Simulation summary

Sr2Ru4CuSb3 in P-4m2 was studied in GGA-PBEsol, where its cell volume V equals 205.2 Å³ and its number of formula units Z equals 1.